DFT results

r2SCAN+rVV10 predicts that indium monoselenide (0001) [P-6m2] covered by cubic trimolybdenum silicide (111) has a minimum distance across the interface d_min of 2.58 Å and an interfacial dipole of -0.24 eV. r2SCAN+rVV10 predicts that cubic RuGe(100) covered by cubic titanium nitride (100) has a minimum distance across the interface d_min of 2.04 Å and an interfacial dipole of -1.80 eV. r2SCAN+rVV10 gives trigonal SrZn₂P₂(0001) covered by α-Co₂Si(101) a minimum distance across the interface d_min of 2.24 Å and an interfacial dipole of 0.976 eV. r2SCAN+rVV10 gives cubic manganese(II) oxide (100) covered by rhombohedral trinickel diselenide (01-12) a minimum distance across the interface d_min of 2.70 Å and an interfacial dipole of 1.20 eV. r2SCAN+rVV10 gives cubic boron phosphide (110) covered by cubic HoTl(110) a minimum distance across the interface d_min of 2.55 Å and an interfacial dipole of -1.53 eV. r2SCAN+rVV10 gives tetragonal silver hexafluorotantalate (102) covered by trigonal silica(01-11) a minimum distance across the interface d_min of 1.58 Å.